{"formula": "BaZn5", "sg": "#63", "xc": "r2SCAN", "superconducting gap Δ [meV]": 0.069, "λ_L [nm]": 61, "coherence length in the superconducting state [nm]": 1200, "γ (with electron-phonon mass enhancement) [mJ/(K² mol of formula units)]": 7.4, "N(E_F) for both spins [per eV per atom]": 0.36, "ħω_p [eV]": 3.9}
{"formula": "ZnCdSe (37.5% Zn)/HgMgSe (43.75% Hg) interface grown on InP(001)", "xc": "HSE06 + SOC", "CBO (Hg0.4375Mg0.5625Se − Zn0.375Cd0.625Se) [eV]": -0.185, "VBO (Zn0.375Cd0.625Se − Hg0.4375Mg0.5625Se) [eV]": 0.101, "theoretical bandgap of Zn0.375Cd0.625Se [eV]": 1.62, "theoretical bandgap of Hg0.4375Mg0.5625Se [eV]": 1.53}
{"formula": "UCuSn", "sg": "#194", "xc": "r2SCAN", "DOS within ~0.2 eV of E_F [states/eV per atom]": 0.808, "spin polarization ratio near the Fermi energy [%]": 34.65, "maximum site-projected spin moment [μ_B]": 2.504}
{"formula": "ordered In0.8Ga0.2As0.8P0.2", "sg": "#160", "xc": "mBEEF", "formation energy from the elements [eV per atom]": -0.3}
{"formula": "ZnAlAsO", "sg": "Pca21", "xc": "r2SCAN", "theoretical bandgap energy [eV]": 1.1}
{"formula": "amorphous Al53B26Na12Si9 oxide", "xc": "r2SCAN+rVV10", "remark": "a learned potential made the glass", "mass density ρ_m [g/cm³]": 2.57}
{"formula": "Ti3Sb", "sg": "#140", "xc": "r2SCAN", "magnetization M [μB per atom]": 0.0}
{"formula": "Mg8In2Sn", "sg": "#12", "xc": "r2SCAN", "mean Bader basin volume V_Bader of Mg [Å³]": 11.9, "mean Bader basin volume V_Bader of In [Å³]": 47.8, "mean Bader basin volume V_Bader of Sn [Å³]": 56.7}
{"formula": "MgHfN2", "sg": "#156", "case": "-1.5% equibiaxial strain in (11-20)", "xc": "HSE06", "lattice constant a [Å]": 3.220, "unit-cell edge length c [Å]": 5.348, "crystallographic density D_x [g/cm³]": 7.887, "average distance from each atom to its closest neighbor [Å]": 2.048, "shortest Mg–neighbor distance in the first coordination shell [Å]": 1.986, "maximum first-shell Mg–neighbour separation r_max [Å]": 2.143}
{"formula": "Pnma Ni2Ge(001) on P63mc ZnO(11-20)", "xc": "r2SCAN+rVV10", "remark": "this method failed a lab check: work of separation", "ideal work of separation [J m⁻²]": 1.68}
{"formula": "MgGe5O6", "sg": "#99", "case": "3 GPa", "xc": "PBE0@PBE", "theoretical min. direct gap [eV]": 2.411}
{"formula": "KZn(BH4)3", "sg": "#146", "xc": "r2SCAN", "position of the strongest infrared absorption band [cm⁻¹]": 2172, "integrated molar absorption coefficient of the strongest IR band [km/mol]": 640, "total infrared intensity [km/mol]": 3773, "wavenumber of the highest-lying longitudinal polar phonon [cm⁻¹]": 2563}
{"formula": "cubic NdAlO3", "case": "electron carriers", "xc": "r2SCAN + SOC", "600 K Seebeck coefficient when doped to 1e+18 carriers per cubic centimeter [uV/K]": -532, "600 K Seebeck coefficient when doped to 1e+19 carriers per cubic centimeter [uV/K]": -336, "600 K Seebeck coefficient when doped to 1e+20 carriers per cubic centimeter [uV/K]": -154, "600 K Seebeck coefficient when doped to 1e+21 carriers per cubic centimeter [uV/K]": -44}
{"formula": "Rb3Ag2Cl5", "sg": "#71", "xc": "r2SCAN+rVV10", "distance to the convex hull [meV per atom]": 10, "cohesive energy E_c [eV per atom]": 3.18, "crystallographic density D_x [g/cm³]": 3.98}
{"formula": "Cr3Si", "sg": "#223", "xc": "rVV10", "magnetization M [μB per atom]": 0.0}
{"formula": "Sr3GaN3", "sg": "#62", "xc": "r2SCAN", "mean Bader basin volume V_Bader of Sr [Å³]": 17.8, "mean Bader basin volume V_Bader of Ga [Å³]": 11.3, "mean Bader basin volume V_Bader of N [Å³]": 18.4}